crystal, space group, theory, result
K2U3O8(SeO3)2, P-1, DFT-r2SCAN, unit cell volume (Z = 1) 363.9 Å³
Sc2TiSiO7, "Cm, monoclinic", rigid-ion Morse (force field), unit cell volume 274.6 Å³; number of formula units Z 2
W2CoPtP2, "Pmn21, orthorhombic", DFT-PBE, unit cell volume (12 atoms) 162.4 Å³
ordered Hg0.25Zn0.75S0.25Se0.75, "Cm, monoclinic", PET-OMat-S (machine-learned potential), volume of the conventional unit cell (16 atoms) 389.1 Å³
Ba2AuN, "R-3m, rhombohedral", DFT-PBEsol, cell volume V (hexagonal axes) 321.9 Å³; number of atoms in the cell 12
Mg2LaZnP3, "P63/mmc, hexagonal", r²SCAN+SOC, unit cell volume 318.2 Å³; number of formula units Z 2; volume per atom 22.73 Å³
Fr9SbAs2, Immm, DFT-HSE06, volume of the conventional unit cell 1195 Å³; number of atoms in the cell 24
Ti2N2Se, "C2/m, monoclinic", DFT-r2SCAN, unit cell volume (10 atoms) 128.4 Å³
Ti4RuNi3Si4, "Pm, monoclinic", MACE-MPA-0 (machine-learned potential), cell volume (Z = 1) 163.4 Å³
CsZnScS3, "Pnma, orthorhombic", r²SCAN+rVV10, volume of the conventional unit cell 612.7 Å³; number of formula units Z 4
Cd2SeTe, P-4m2, DFT-PBE, unit cell volume 133.5 Å³; number of atoms in the cell 4
ordered Cd0.2Hg0.8Se0.6Te0.4, "Cm, monoclinic", AM05, unit cell volume (20 atoms) 614.4 Å³
VWN2, "Imm2, orthorhombic", SevenNet-0 (machine-learned potential), unit cell volume (Z = 2) 76.68 Å³
Cu3Sn4I, "R-3m, rhombohedral", r²SCAN+rVV10, unit cell volume (hexagonal axes) 536.6 Å³; number of formula units Z 3
KH, "P63/mmc, hexagonal", r²SCAN+rVV10, volume of the unit cell 88.28 Å³; number of atoms in the cell 4
MgCu2SnSeTe3, "Cm, monoclinic", DFT-HSE06, volume of the conventional unit cell (Z = 2) 458.4 Å³; volume per atom 28.65 Å³
TiMo3B4, "Pmm2, orthorhombic", PET-OMAD-S (machine-learned potential), volume of the unit cell 81.00 Å³; number of atoms in the cell 8
ScWN3, "P21/m, monoclinic", DFT-PBEsol, conventional cell volume 134.3 Å³; number of atoms in the cell 10
NaO, "P42/mnm, tetragonal", DFT-HSE06, conventional cell volume 121.9 Å³; number of atoms in the cell 8
PdAu2Cu9, "P-3m1, trigonal", DFT-HSE06, unit-cell volume (12 atoms) 158.1 Å³; volume per atom 13.18 Å³
Al2BiP, "I-42d, tetragonal", r²SCAN+rVV10, volume of the unit cell 405.8 Å³; number of formula units Z 4
zircon-type YAsO4, I41/amd, BLYP, unit cell volume 332.4 Å³; number of atoms in the cell 24; volume per atom 13.85 Å³
Ni2In-type CaF2, -, r²SCAN+D4, unit cell volume (Z = 2) 71.47 Å³
NbSe2, P63/mmc, GFN1-xTB (tight binding), volume of the conventional unit cell 208.3 Å³; number of atoms in the cell 12
NaAg3TiSe4, P-43m, DFT-r2SCAN, cell volume (Z = 1) 243.0 Å³
AuSbS, "Pmn21, orthorhombic", DFT-PBEsol, unit cell volume (Z = 2) 141.4 Å³; volume per atom 23.56 Å³
γ-Mg2SiO4, -, DFT (LDA), unit cell volume 513.8 Å³; number of atoms in the cell 56
TaPtSe4, "P2/m, monoclinic", PBE+D3(BJ), unit-cell volume (Z = 1) 130.4 Å³; volume per atom 21.73 Å³
ZrV2C, Cmcm, DFT-r2SCAN, volume of the conventional unit cell 205.7 Å³; number of formula units Z 4; volume per atom 12.86 Å³
MgZr8, "Cmcm, orthorhombic", DFT-r2SCAN, unit cell volume (36 atoms) 835.6 Å³
Ta2NbTiN4, "Pmm2, orthorhombic", PET-OMat-S (machine-learned potential), cell volume V 85.73 Å³; number of atoms in the cell 8
body-centered cubic Ag, -, DFT-PBEsol, unit cell volume 33.53 Å³; number of atoms in the cell 2